Computed values

We ran r²SCAN on AgBiVO5 [P-1] and found that its nearest neighbours (V–O) is 1.65 Å, its nearest neighbours (Ag–O) is 2.10 Å and its nearest neighbours (Bi–O) is 2.12 Å.